First-principles data

La-Co-Ir compound La16Co5Ir3 [Cm]; r2SCAN meta-GGA; volume of the unit cell 1536 Å³; number of formula units Z 2